{"compound": "CaRu2O6", "space_group": "P-31m", "method": "DFT (r2SCAN)", "isochoric molar heat capacity at 50 K [J/(mol K)]": 21.6, "isochoric molar heat capacity at 100 K [J/(mol K)]": 63.9, "isochoric molar heat capacity at 200 K [J/(mol K)]": 131.4, "isochoric molar heat capacity at 298 K [J/(mol K)]": 169.2, "isochoric molar heat capacity at 600 K [J/(mol K)]": 207.9, "isochoric molar heat capacity at 1000 K [J/(mol K)]": 217.8}
{"compound": "DyRh5Si3", "space_group": "P6_3/m", "method": "DFT (r2SCAN)", "E_hull [meV per atom]": 16, "N(EF) [per eV per atom]": 0.36, "bare electronic specific heat coefficient γ [mJ/(mol K²)]": 7.65, "theoretical density [g/cc]": 9.47}
{"compound": "Na4Bi3MnS8", "space_group": "R-3m", "method": "DFT (r2SCAN)", "E_hull [meV per atom]": 48, "cohesive energy per atom [eV/atom]": 3.27, "N(EF) [per eV per atom]": 0.23, "bare electronic specific heat coefficient γ [mJ/(mol K²)]": 8.8, "theoretical density [g/cc]": 4.71, "ΔEf with SOC [eV/atom]": -0.829}
{"compound": "Y2Zr", "space_group": "C2/m", "method": "DFT (r2SCAN)", "E_hull [meV per atom]": 94, "cohesive energy per atom [eV/atom]": 4.55, "N(EF) [per eV per atom]": 0.85, "bare electronic specific heat coefficient γ [mJ/(mol K²)]": 6.00, "theoretical density [g/cc]": 5.04}
{"compound": "BaAg3", "space_group": "Pmmn", "method": "DFT (r2SCAN)", "E_hull [meV per atom]": 46, "cohesive energy per atom [eV/atom]": 2.84, "N(EF) [per eV per atom]": 0.38, "bare electronic specific heat coefficient γ [mJ/(mol K²)]": 3.60, "theoretical density [g/cc]": 7.07}
{"compound": "Y5Ga3", "space_group": "P4/ncc", "method": "DFT (r2SCAN)", "E_hull [meV per atom]": 10, "cohesive energy per atom [eV/atom]": 4.24, "N(EF) [per eV per atom]": 0.68, "bare electronic specific heat coefficient γ [mJ/(mol K²)]": 12.88, "theoretical density [g/cc]": 5.24}
{"compound": "SrCa3Ge2", "space_group": "Pmc21", "method": "DFT (r2SCAN)", "S_vib(50 K) [J/(mol K)]": 28.2, "S_vib(100 K) [J/(mol K)]": 86.4, "S_vib(200 K) [J/(mol K)]": 173.4, "S_vib(298 K) [J/(mol K)]": 229.8, "S_vib(600 K) [J/(mol K)]": 332.4, "S_vib(1000 K) [J/(mol K)]": 408.0}
{"compound": "VP2", "space_group": "C2/m", "system": "-0.8% uniaxial strain along [001]", "method": "PBEsol+DMFT", "electronic specific heat coefficient Cel/T [mJ/(mol K²)]": 0.942}
{"compound": "CaMn7O12", "space_group": "Im-3", "method": "r2SCAN+U", "S_vib(50 K) [J/(mol K)]": 16, "S_vib(100 K) [J/(mol K)]": 76, "S_vib(200 K) [J/(mol K)]": 232, "S_vib(298 K) [J/(mol K)]": 372, "S_vib(600 K) [J/(mol K)]": 678, "S_vib(1000 K) [J/(mol K)]": 922}
{"compound": "amorphous Sn10Ge50Te23S17 (at.%)", "method": "r2SCAN+rVV10", "remark": "a learned potential made the glass", "S_vib(300 K) [k_B per atom]": 4.83, "zero-point vibrational energy [meV per atom]": 26.6}
{"compound": "Li7Mg2", "space_group": "P-31m", "method": "r2SCAN, harmonic", "upper edge divided by lower edge of the lowest-frequency gap in the r2SCAN phonon spectrum (set to 1 without a gap)": 1, "zero-point vibrational energy (ZPVE) from the r2SCAN meta-GGA [meV per atom]": 40.9, "r²SCAN-calculated S_vib at 298 K [J/(mol K)]": 239.4}
{"compound": "CaLa5", "space_group": "P4/mmm", "method": "DFT (r2SCAN)", "cohesive energy per atom [eV/atom]": 3.63, "N(EF) [per eV per atom]": 1.02, "bare electronic specific heat coefficient γ [mJ/(mol K²)]": 14.46, "theoretical density [g/cc]": 5.16}
{"compound": "amorphous (B2O3)0.5(Y2O3)0.32(Al2O3)0.18", "method": "r2SCAN+rVV10", "remark": "a learned potential made the glass", "S_vib(300 K) [k_B per atom]": 1.86, "zero-point vibrational energy [meV per atom]": 101}
{"compound": "La5CoSn", "space_group": "P4/mmm", "method": "PBEsol+DMFT", "electronic specific heat coefficient Cel/T [mJ/(mol K²)]": 21.252}
{"compound": "Sr3Pt", "space_group": "P6322", "method": "DFT (r2SCAN)", "E_hull [meV per atom]": 0.0, "cohesive energy per atom [eV/atom]": 3.34, "N(EF) [per eV per atom]": 0.42, "bare electronic specific heat coefficient γ [mJ/(mol K²)]": 3.96, "theoretical density [g/cc]": 4.48, "ΔEf with SOC [eV/atom]": -0.536}
{"compound": "Mg4TiN4", "space_group": "P-1", "method": "DFT (r2SCAN)", "S_vib(50 K) [J/(mol K)]": 2.7, "S_vib(100 K) [J/(mol K)]": 18.9, "S_vib(200 K) [J/(mol K)]": 76.5, "S_vib(298 K) [J/(mol K)]": 134.1, "S_vib(600 K) [J/(mol K)]": 265.5, "S_vib(1000 K) [J/(mol K)]": 373.5}
{"compound": "Zr6C2NS3", "space_group": "C2/m", "method": "DFT (r2SCAN)", "E_hull [meV per atom]": 86, "cohesive energy per atom [eV/atom]": 6.84, "N(EF) [per eV per atom]": 0.50, "bare electronic specific heat coefficient γ [mJ/(mol K²)]": 14.2, "theoretical density [g/cc]": 6.10}
{"compound": "La3Ag4Ga4", "space_group": "Immm", "method": "DFT (r2SCAN)", "E_hull [meV per atom]": 74, "cohesive energy per atom [eV/atom]": 3.63, "N(EF) [per eV per atom]": 0.69, "bare electronic specific heat coefficient γ [mJ/(mol K²)]": 17.9, "theoretical density [g/cc]": 7.42}
{"compound": "Ga3Te2", "space_group": "P-3m1", "method": "PET-MAD, harmonic, at constant volume, on a structure that the potential relaxed and DFT didn't", "constant-volume heat capacity CV at 298 K (MLIP, harmonic approximation) [J/(mol K)]": 119.5}
{"compound": "GaAl2SbAs2", "space_group": "Imm2", "method": "DFT (r2SCAN)", "lowest ω_opt(Γ) (< 0 if imaginary) [1/cm]": 77.64, "coefficient of linear expansion at room temperature averaged over the three principal axes [ppm/K]": 5.063, "Grüneisen constant γ at room temperature": 0.680, "Cp (300 K) [J/(mol K)]": 136.20, "S at 298.15 K [J/(mol K)]": 181.98}
{"compound": "BaAg2GaSe4", "space_group": "I222", "method": "r2SCAN+rVV10", "E_hull [meV per atom]": 10, "cohesive energy per atom [eV/atom]": 3.71, "N(EF) [per eV per atom]": 0.39, "bare electronic specific heat coefficient γ [mJ/(mol K²)]": 7.36, "theoretical density [g/cc]": 6.04}
{"compound": "Ga", "space_group": "R-3m", "method": "PET-MAD, harmonic, at constant volume, on a structure that the potential relaxed and DFT didn't", "constant-volume heat capacity CV at 298 K (MLIP, harmonic approximation) [J/(mol K)]": 24.1, "observed": "Ga (Cmce): heat capacity 26.03 J/(mol K) (298 K)"}
{"compound": "Ca4Pd4Sn3", "space_group": "C2/c", "method": "DFT (r2SCAN)", "E_hull [meV per atom]": 0.0, "cohesive energy per atom [eV/atom]": 3.97, "N(EF) [per eV per atom]": 0.37, "bare electronic specific heat coefficient γ [mJ/(mol K²)]": 9.6, "theoretical density [g/cc]": 6.13, "ΔEf with SOC [eV/atom]": -0.831}
{"compound": "Ir", "space_group": "P6_3/mmc", "method": "DFT (r2SCAN)", "superconducting energy gap [meV]": 0.19, "relative variation of the superconducting energy gap Δ [%]": 31, "London length λL [nm]": 27, "coherence length [nm]": 500, "electronic heat capacity coefficient renormalised by electron-phonon coupling [mJ/(K² mol of formula units)]": 3.3, "D(EF) including both spins [per eV per atom]": 0.95, "observed": "Ir (A1, Fm-3m): Sommerfeld coefficient 3.19 mJ/(mol K²)"}